{"formula": "monoclinic Sc4GeAsSe2", "sg": "No. 10", "xc": "r2SCAN", "reflectivity (450 nm) [%]": 35, "reflectivity (550 nm) [%]": 39, "reflectivity (633 nm) [%]": 40, "reflectivity (650 nm) [%]": 40}
{"formula": "Tl2Pb2OsO6", "sg": "C2/m", "xc": "HSE06", "theoretical band gap in one spin channel [eV]": 1.72}